First-principles data

simple cubic Bi (Pm-3m)
functional: SCAN
unit cell volume: 33.63 Å³
number of atoms in the cell: 1

NdCo₄B₄ (P4₂/n)
functional: DFT-r2SCAN
cell volume (18 atoms): 186.5 Å³

Pt₂Al₃ (I4/mmm)
functional: DFT-HSE06
unit-cell volume (Z = 2): 147.1 Å³
volume per atom: 14.71 Å³

CsSnI₂Br (P4/mmm)
functional: DFT-r2SCAN
unit cell volume (5 atoms): 228.3 Å³